Calculated properties

Within HSE06, Va_Y in Ga5Y3O12 [#230] is found to have a transition level above valence band (-2/-3) of 1.84 eV and a transition level below conduction band (-2/-3) of 3.51 eV.